First-principles data

Q: What does PBEsol+U+V (U and V by linear response) give for Ag5Zn2Fe3O10 (C2/m) (element: Fe)?
A: The band gap calculated with PBEsol+U+V is 0.20 eV.